Simulation summary

| Compound | Space group | Functional | Result |
|---|---|---|---|
| K<sub>2</sub>CdGeO<sub>4</sub> | Pc, no. 7 | HSE06 | conventional cell volume 279.5 Å³; number of formula units Z 2 |
| omega-Ti | - | EAM (force field) | unit cell volume (3 atoms) 52.47 Å³ |
| L10 NiFe | P4/mmm, no. 123 | LDA | unit cell volume (Z = 1) 20.64 Å³; volume per atom 10.32 Å³ |
| Mn<sub>4</sub>Fe<sub>2</sub>SiGe<sub>5</sub> | Immm, no. 71 | PBEsol | unit cell volume 339.2 Å³; number of formula units Z 2 |